At the HSE level, CaNbO$_4$ (P-1) shows a total magnetic moment of 0.00 μB per formula unit.